First-principles data

TlSmMo2O8 in P4/nnc, no. 126
functional: r2SCAN meta-GGA
strongest IR peak position: 804 1/cm
integrated intensity of the strongest infrared absorption band: 3065 km/mol
total intensity of the IR-active modes: 9751 km/mol
highest polar longitudinal optical phonon frequency: 927 1/cm

AgTeS in P1, no. 1
functional: r2SCAN+rVV10 and r2SCAN
strongest IR peak position: 209 1/cm
integrated intensity of the strongest infrared absorption band: 304 km/mol
total intensity of the IR-active modes: 1390 km/mol
highest polar longitudinal optical phonon frequency: 276 1/cm

lanthanum hafnium oxynitride in I2_12_12_1, no. 24
functional: r2SCAN meta-GGA
strongest IR peak position: 258 1/cm
integrated intensity of the strongest infrared absorption band: 2081 km/mol
total intensity of the IR-active modes: 7556 km/mol
highest polar longitudinal optical phonon frequency: 859 1/cm

Bi2MgF12 in P-1
functional: r2SCAN+rVV10 and r2SCAN
strongest IR peak position: 543 1/cm
integrated intensity of the strongest infrared absorption band: 554 km/mol
total intensity of the IR-active modes: 2829 km/mol
highest polar longitudinal optical phonon frequency: 624 1/cm

YbHCl in P4/nmm, no. 129
functional: r2SCAN meta-GGA
strongest IR peak position: 868 1/cm
integrated intensity of the strongest infrared absorption band: 1334 km/mol
total intensity of the IR-active modes: 2105 km/mol
highest polar longitudinal optical phonon frequency: 1101 1/cm

CaV2O6 in C2/m
functional: r2SCAN meta-GGA
strongest IR peak position: 487 1/cm
integrated intensity of the strongest infrared absorption band: 2345 km/mol
total intensity of the IR-active modes: 9037 km/mol
highest polar longitudinal optical phonon frequency: 1051 1/cm

L-antimony(III) oxyfluoride in Pnma, no. 62
functional: r2SCAN+rVV10 and r2SCAN
strongest IR peak position: 288 1/cm
integrated intensity of the strongest infrared absorption band: 641 km/mol
total intensity of the IR-active modes: 2106 km/mol
highest polar longitudinal optical phonon frequency: 664 1/cm

Sr3Gd4O9 in R3, no. 146
functional: r2SCAN and HSE06
strongest IR peak position: 309 1/cm
integrated intensity of the strongest infrared absorption band: 3421 km/mol
total intensity of the IR-active modes: 12723 km/mol
highest polar longitudinal optical phonon frequency: 640 1/cm

yttrium scandate in P6_3/mmc, no. 194
functional: r2SCAN meta-GGA
strongest IR peak position: 313 1/cm
integrated intensity of the strongest infrared absorption band: 2041 km/mol
total intensity of the IR-active modes: 4888 km/mol
highest polar longitudinal optical phonon frequency: 696 1/cm

Ce2CdO2Se2 in P4_2/nmc, no. 137
functional: r2SCAN+U and HSE06
strongest IR peak position: 242 1/cm
integrated intensity of the strongest infrared absorption band: 1777 km/mol
total intensity of the IR-active modes: 5622 km/mol
highest polar longitudinal optical phonon frequency: 538 1/cm

Ba2CuF6 in I4/mmm
functional: r2SCAN and HSE06
strongest IR peak position: 204 1/cm
integrated intensity of the strongest infrared absorption band: 822 km/mol
total intensity of the IR-active modes: 1982 km/mol
highest polar longitudinal optical phonon frequency: 581 1/cm

MnGaF5 in C2/c
functional: r2SCAN+U and HSE06
strongest IR peak position: 579 1/cm
integrated intensity of the strongest infrared absorption band: 441 km/mol
total intensity of the IR-active modes: 1844 km/mol
highest polar longitudinal optical phonon frequency: 685 1/cm

Sn4TeS3 in Pm, no. 6
functional: r2SCAN+rVV10 and r2SCAN
strongest IR peak position: 175 1/cm
integrated intensity of the strongest infrared absorption band: 1250 km/mol
total intensity of the IR-active modes: 5293 km/mol
highest polar longitudinal optical phonon frequency: 296 1/cm